{"formula": "SrTl3Rb3Br8", "sg": "R-3m, #166", "xc": "r2SCAN+rVV10", "E above hull [meV/atom]": 40, "cohesive energy (E_coh) [eV atom⁻¹]": 3.19, "crystallographic density D_x [g cm⁻³]": 4.39, "DFT+SOC formation energy [eV atom⁻¹]": -1.592}
{"formula": "BiZn2SbO6", "sg": "R3", "xc": "r²SCAN", "E above hull [meV/atom]": 60, "cohesive energy (E_coh) [eV atom⁻¹]": 3.99, "crystallographic density D_x [g cm⁻³]": 7.02, "DFT+SOC formation energy [eV atom⁻¹]": -1.448}